DFT results

compound	space group	method	result	experiment
hexagonal MnRhGa	P6_3/mmc	r2SCAN	energy above the convex hull 8 meV per atom; cohesive energy per atom 4.38 eV per atom; density of states at the Fermi level 0.39 per eV per atom; band-structure Sommerfeld coefficient γ_band 2.73 mJ/(mol K²); crystal density 8.88 g/cc	-
orthorhombic Ba3Zn8In3	Immm	r2SCAN	energy above the convex hull 139 meV per atom; cohesive energy per atom 2.04 eV per atom; density of states at the Fermi level 0.58 per eV per atom; band-structure Sommerfeld coefficient γ_band 19.0 mJ/(mol K²); crystal density 6.33 g/cc	-
tetragonal ordered Mg0.2Zn0.8Pd	P4/mmm	r2SCAN	energy above the convex hull 7 meV per atom; cohesive energy per atom 3.43 eV per atom; density of states at the Fermi level 0.23 per eV per atom; band-structure Sommerfeld coefficient γ_band 1.06 mJ/(mol K²); crystal density 9.52 g/cc	-
hexagonal La2Pt7Ga12	P-6	r2SCAN	energy above the convex hull 29 meV per atom; cohesive energy per atom 4.70 eV per atom; density of states at the Fermi level 0.23 per eV per atom; band-structure Sommerfeld coefficient γ_band 11.3 mJ/(mol K²); crystal density 11.26 g/cc; formation energy E_f calculated with spin–orbit coupling (SOC) -0.796 eV per atom	-
orthorhombic V12RhGe3	Pmmm	r2SCAN	energy above the convex hull 5 meV per atom; cohesive energy per atom 4.95 eV per atom; density of states at the Fermi level 0.99 per eV per atom; band-structure Sommerfeld coefficient γ_band 37.4 mJ/(mol K²); crystal density 7.29 g/cc	-
monoclinic RhPt	C2/m	r2SCAN	energy above the convex hull 8 meV per atom; cohesive energy per atom 5.58 eV per atom; density of states at the Fermi level 1.64 per eV per atom; band-structure Sommerfeld coefficient γ_band 7.72 mJ/(mol K²); crystal density 17.06 g/cc; formation energy E_f calculated with spin–orbit coupling (SOC) -0.027 eV per atom	-
rhombohedral Zr2C	R-3m	r2SCAN	energy above the convex hull 25 meV per atom; cohesive energy per atom 7.05 eV per atom; density of states at the Fermi level 0.53 per eV per atom; band-structure Sommerfeld coefficient γ_band 3.72 mJ/(mol K²); crystal density 6.21 g/cc	-
tetragonal ordered CaIn0.8Ga0.2	P4/mmm	r2SCAN	energy above the convex hull 19 meV per atom; cohesive energy per atom 2.84 eV per atom; density of states at the Fermi level 0.43 per eV per atom; band-structure Sommerfeld coefficient γ_band 2.04 mJ/(mol K²); crystal density 4.40 g/cc	-
tetragonal CoB	I4_1/amd	r2SCAN	energy above the convex hull 36 meV per atom; cohesive energy per atom 5.71 eV per atom; density of states at the Fermi level 0.38 per eV per atom; band-structure Sommerfeld coefficient γ_band 1.78 mJ/(mol K²); crystal density 7.55 g/cc	CoB (Pnma): Sommerfeld coefficient = 0.66 mJ/(mol K²), density = 7.25 g/cm³ (single crystal, 291 K, specific gravity)
monoclinic W5Mo7	C2/m	r2SCAN	energy above the convex hull 5 meV per atom; cohesive energy per atom 6.61 eV per atom; density of states at the Fermi level 0.44 per eV per atom; band-structure Sommerfeld coefficient γ_band 12.4 mJ/(mol K²); crystal density 13.98 g/cc; formation energy E_f calculated with spin–orbit coupling (SOC) 0.005 eV per atom	-
orthorhombic HfRu2Al10	Cmcm	r2SCAN	energy above the convex hull 30 meV per atom; cohesive energy per atom 4.70 eV per atom; density of states at the Fermi level 0.19 per eV per atom; band-structure Sommerfeld coefficient γ_band 5.7 mJ/(mol K²); crystal density 5.35 g/cc; formation energy E_f calculated with spin–orbit coupling (SOC) -0.476 eV per atom	-
monoclinic Zr2Fe5SiB2	Pm	r2SCAN	energy above the convex hull 229 meV per atom; cohesive energy per atom 5.48 eV per atom; density of states at the Fermi level 0.39 per eV per atom; band-structure Sommerfeld coefficient γ_band 9.1 mJ/(mol K²); crystal density 7.38 g/cc	-